DFT results

When cubic CuO₂ (space group No. 227) is calculated with MACE-MPA-0 (machine-learned potential), the unit-cell volume (48 atoms) is 557.7 Å³.
When InSn (space group Pm-3m) is calculated with MACE-MPA-0 (machine-learned potential), the unit cell volume (Z = 1) is 54.69 Å³ and the volume per atom is 27.35 Å³.
When tetragonal KGaTe₂ (space group No. 122) is calculated with PET-OMAD-S+D3(BJ) (machine-learned potential) (remark: doubtful: it relaxed to a cell whose proportions differ from the given one's by over 8%), the unit cell volume is 520.0 Å³ and the number of atoms in the cell is 16.
When trigonal ordered YPt₂In₀.₅Al₀.₅ (space group No. 164) is calculated with GGA-PBEsol, the unit cell volume (8 atoms) is 152.2 Å³.
When rhombohedral ZrWN₂ (space group No. 166) is calculated with SevenNet-l3i5 (machine-learned potential) (remark: doubtful: it relaxed to a cell whose proportions differ from the given one's by over 8%), the unit cell volume (hexagonal axes, Z = 3) is 136.1 Å³.
When triclinic Ag₂₄AuP₇Te₃₂ (space group No. 1) is calculated with r²SCAN+rVV10, the unit-cell volume (64 atoms) is 1838 Å³ and the volume per atom is 28.72 Å³.
When NaO (space group P42/mnm) is calculated with GGA-PBEsol, the cell volume V (8 atoms) is 120.8 Å³.
When hexagonal Hf₅Sn₂B₈ (space group No. 187) is calculated with r²SCAN, the unit cell volume (30 atoms) is 376.5 Å³.
We ran r²SCAN+U+rVV10 on monoclinic RbZnNiCl₆ (space group No. 5) and found that its unit cell volume (18 atoms) is 480.1 Å³.
We ran GGA-PBEsol on Ce2CdHgO6 (space group R32) and found that its unit-cell volume (hexagonal axes, 30 atoms) is 452.6 Å³ and its volume per atom is 15.09 Å³.
When cubic Pd (space group No. 225) is calculated with AM05, the unit cell volume is 58.28 Å³, the number of atoms in the cell is 4 and the volume per atom is 14.57 Å³.
When tetragonal LaNiAgSn₂ (space group No. 129) is calculated with r²SCAN, the cell volume is 221.2 Å³ and the number of formula units Z is 2.
We ran PBE0 on In2Te3 (space group Imm2) and found that its conventional cell volume (10 atoms) is 372.2 Å³.
We ran r²SCAN+rVV10 on C5H8Te3 (space group C2/c) and found that its conventional cell volume (Z = 4) is 957.8 Å³.
When orthorhombic Mg₆SeSTe₄ (space group No. 21) is calculated with PBE+D3(BJ), the conventional cell volume (Z = 2) is 725.3 Å³.
When hexagonal Zr₄MoN₃ (space group No. 194) is calculated with GGA-PBEsol, the unit cell volume (16 atoms) is 219.7 Å³ and the volume per atom is 13.73 Å³.
When monoclinic La₄Ni₃Pt₃Mn₂Si₈ (space group No. 5) is calculated with HSE, the unit cell volume (Z = 2) is 701.6 Å³ and the volume per atom is 17.54 Å³.
When orthorhombic RuNiPt₅Al (space group No. 25) is calculated with SevenNet-l3i5 (machine-learned potential), the cell volume V is 117.2 Å³ and the number of formula units Z is 1.
We ran PET-MAD-S 1.6 (machine-learned potential) on Mg2Cu2PAs (space group P-6m2) and found that its unit cell volume is 97.45 Å³, its number of formula units Z is 1 and its volume per atom is 16.24 Å³.
We ran PET-OMat-S+D3(BJ) (machine-learned potential) on Al3Ga5Te2Se3S3 (space group P3m1) and found that its unit cell volume (16 atoms) is 392.0 Å³.
When orthorhombic MgMn₂Hg₂Te₅ (space group No. 44) is calculated with HSE (remark: not the ground state), the unit cell volume (20 atoms) is 679.0 Å³.
When tetragonal Sr₈Ca (space group No. 139) is calculated with r²SCAN+rVV10, the volume of the conventional unit cell (Z = 2) is 974.1 Å³.
We ran PET-OMat-S (machine-learned potential) on monoclinic Sn₆S₂Se₃Te (space group No. 12) and found that its unit cell volume is 674.2 Å³ and its number of formula units Z is 2.
When monoclinic ordered CaTiSn₀.₅Si₀.₅O₅ (space group No. 5) is calculated with HSE, the unit cell volume (32 atoms) is 397.2 Å³.